Simulation summary

r2SCAN+rVV10 gives PbGa2Br8 (space group C2/m, #12) an elastic constant C11 of 16.4 GPa, an elastic constant C12 of 6.9 GPa, an elastic constant C13 of 9.5 GPa, an elastic constant C22 of 9.3 GPa, an elastic constant C23 of 6.8 GPa and an elastic constant C33 of 21.8 GPa.
r²SCAN gives Ti2Mo4Sn3C3 (space group C2/c) a shortest Mo–C bond length of 2.12 Å, a shortest Ti–C bond length of 2.14 Å and a shortest Mo–Sn bond length of 2.92 Å.
HSE06 gives the Cr(In) defect (site 1 of 2) in bixbyite indium oxide (space group Ia-3, #206) (1 in 16) (remark: doubtful) a calculated maximum bandgap in the neighbourhood of the Fermi energy of 2.348 eV. In experiments on undoped In2O3 (cubic, Ia-3), the band gap is 2.8 eV (direct).
r²SCAN gives NiTe2 (nickel ditelluride) (space group Pnnm, #58) a weighted surface energy γ̄ (Wulff shape) of 0.17 J/m², a surface area fraction of the dominant form on the equilibrium crystal shape of 41 %, a particle flatness (Wulff model) of 1.14, an elongation of the equilibrium morphology of 2.39, a degree of sphericity of the equilibrium crystal habit of 0.76 and an energy of formation for a particle 5 nanometres in size of -0.119 eV/atom.
r²SCAN gives Sr2MgZn2 (space group C2/c) a principal EFG component V_zz at the Sr site of 3.71 ×10²¹ V/m², an asymmetry parameter of the electric field gradient at Sr of 0.65, a Sr quadrupolar coupling constant C_Q (absolute value) of 27.4 MHz, a frequency of the uppermost Sr NQR line of 4.40 MHz, a principal EFG component V_zz at the Mg site of 0.47 ×10²¹ V/m² and an asymmetry parameter of the electric field gradient at Mg of 0.99.
r²SCAN predicts that a random alloy of SrPtCuSb2 (space group P4/nmm) (remark: The cell didn't keep the structure that is given, since the atoms of one kind of site moved 0.24 Å together, so its values are those of a distorted form) has a mean Pt–Sb bond distance in the given structure of 2.70 Å and a mean Cu–Sb bond distance in the given structure of 2.67 Å.
r²SCAN gives La3Cu2Ag2 (space group C2/m, #12) a resistivity × MFP, worst axis of 30.9 ×10⁻¹⁶ Ω m².
r2SCAN+rVV10 gives Ac2SiI2 (space group R-3m) (at 300 K) an upper cut-off frequency enclosing 50% of the integrated spectral thermal conductivity κ(ω) of 35 cm⁻¹ and an upper cut-off frequency enclosing 90% of the integrated spectral thermal conductivity κ(ω) of 89 cm⁻¹.
r²SCAN predicts that AgCrTeO6 (space group Cc) has a shortest Cr–O bond length of 1.81 Å, a shortest Te–O bond length of 1.92 Å and a shortest Ag–O bond length of 2.19 Å.
r²SCAN gives TiIr4Zn2Sn (space group P4/mmm) an average partial charge on titanium by Bader partitioning of 1.64 e, an average partial charge on iridium by Bader partitioning of -0.96 e, an average partial charge on zinc by Bader partitioning of 0.59 e and an average partial charge on tin by Bader partitioning of 1.01 e.
r2SCAN+rVV10 predicts that Cr2Se2S (space group P-1, #2) has a formation energy per atom of -0.90 eV/atom.
r²SCAN gives LiBa5Nb4O15 (space group R-3m, #166) a bulk modulus of 131 GPa.